DFT results

* ordered inverse spinel Mg2SnO4 (P4_122), 600 K: r2SCAN κ_L,a 7.5 W/(m K), b-direction phonon thermal conductivity k_ph 7.5 W/(m K), lattice thermal conductivity along [001] 8.2 W/(m K)
* CaLa2F8 (C2/m), 300 K: r2SCAN lattice contribution to the thermal conductivity 2.0 W/(m K), lattice contribution to thermal conductivity in the isotopically pure limit 2.0 W/(m K), κ_L at 100 nm grain size 1.7 W/(m K), phononic thermal diffusivity 0.73 mm²/s, constant-volume volumetric heat capacity ρc_v 2.73 MJ/(m³ K), heat-capacity-weighted anharmonic phonon linewidth as a percentage of frequency 5.6
* RbYS4 (P4/nbm), at 300 K: r2SCAN lattice contribution to the thermal conductivity 3.0 W/(m K), lattice contribution to thermal conductivity in the isotopically pure limit 3.0 W/(m K), κ_L at 100 nm grain size 2.3 W/(m K), phononic thermal diffusivity 1.9 mm²/s, constant-volume volumetric heat capacity ρc_v 1.55 MJ/(m³ K), heat-capacity-weighted anharmonic phonon linewidth as a percentage of frequency 2.1
* apatite-type Ba5V3O12Cl, 300 K: r2SCAN lattice contribution to the thermal conductivity 1.2 W/(m K), lattice contribution to thermal conductivity in the isotopically pure limit 1.2 W/(m K), κ_L at 100 nm grain size 0.95 W/(m K), phononic thermal diffusivity 0.63 mm²/s, constant-volume volumetric heat capacity ρc_v 1.84 MJ/(m³ K), heat-capacity-weighted anharmonic phonon linewidth as a percentage of frequency 4.7
* CuMoTeO6 (P21212), at 300 K: r²SCAN+rVV10 lattice contribution to the thermal conductivity 2.4 W/(m K), lattice contribution to thermal conductivity in the isotopically pure limit 2.5 W/(m K), κ_L at 100 nm grain size 2.0 W/(m K), phononic thermal diffusivity 0.98 mm²/s, constant-volume volumetric heat capacity ρc_v 2.48 MJ/(m³ K), heat-capacity-weighted anharmonic phonon linewidth as a percentage of frequency 3.2
* Bi2Ge3Te6 (R3m), 600 K: r²SCAN+rVV10 (remark: metallic, and in good metals electrons carry most of the heat; the lattice part leaves out scattering by electrons, so may be too high) lattice contribution to the thermal conductivity 0.69 W/(m K), lattice contribution to thermal conductivity in the isotopically pure limit 0.70 W/(m K), κ_L at 100 nm grain size 0.66 W/(m K), phononic thermal diffusivity 0.51 mm²/s, constant-volume volumetric heat capacity ρc_v 1.35 MJ/(m³ K), heat-capacity-weighted anharmonic phonon linewidth as a percentage of frequency 4.6
* BaRhSbO6 (P312), 300 K: r2SCAN lattice contribution to the thermal conductivity 4.7 W/(m K), lattice contribution to thermal conductivity in the isotopically pure limit 4.7 W/(m K), κ_L at 100 nm grain size 3.6 W/(m K), phononic thermal diffusivity 2.3 mm²/s, constant-volume volumetric heat capacity ρc_v 2.06 MJ/(m³ K), heat-capacity-weighted anharmonic phonon linewidth as a percentage of frequency 1.7
* Hf2FePtSb2 (I-42d), 300 K: r2SCAN κ_L,a 10 W/(m K), b-direction phonon thermal conductivity k_ph 10 W/(m K), lattice thermal conductivity along [001] 9.0 W/(m K)
* Nb2Co2AlSb (I-42d), 600 K: r2SCAN κ_L,a 8.3 W/(m K), b-direction phonon thermal conductivity k_ph 8.3 W/(m K), lattice thermal conductivity along [001] 7.4 W/(m K)
* Ti3O3N2 (Cmc2_1), 600 K: r2SCAN κ_L,a 4.8 W/(m K), b-direction phonon thermal conductivity k_ph 4.0 W/(m K), lattice thermal conductivity along [001] 4.4 W/(m K)
* benitoite-type TlGe3TaO9, 300 K: r2SCAN κ_L,a 0.75 W/(m K), b-direction phonon thermal conductivity k_ph 0.75 W/(m K)
* Mo2TeSeS2 (P3m1), at 600 K: r²SCAN+rVV10 (remark: metallic, and in good metals electrons carry most of the heat; the lattice part leaves out scattering by electrons, so may be too high) κ_L,a 26 W/(m K), b-direction phonon thermal conductivity k_ph 26 W/(m K), lattice thermal conductivity along [001] 0.38 W/(m K)
* Sr3AlP3 (Pnma), 300 K: r²SCAN+rVV10 lattice contribution to the thermal conductivity 2.7 W/(m K), lattice contribution to thermal conductivity in the isotopically pure limit 2.7 W/(m K), κ_L at 100 nm grain size 1.9 W/(m K), phononic thermal diffusivity 1.8 mm²/s, constant-volume volumetric heat capacity ρc_v 1.47 MJ/(m³ K), heat-capacity-weighted anharmonic phonon linewidth as a percentage of frequency 1.6
* CoAlO3 (R-3), at 600 K: r²SCAN+U κ_L,a 18 W/(m K), b-direction phonon thermal conductivity k_ph 18 W/(m K), lattice thermal conductivity along [001] 17 W/(m K)
* BiGaTe (Pm), 600 K: r²SCAN+rVV10 κ_L,a 0.94 W/(m K), b-direction phonon thermal conductivity k_ph 2.3 W/(m K), lattice thermal conductivity along [001] 0.42 W/(m K)
* CaFeP2O7 (P-1), 300 K: r²SCAN+U κ_L,a 2.1 W/(m K), b-direction phonon thermal conductivity k_ph 1.5 W/(m K), lattice thermal conductivity along [001] 1.4 W/(m K)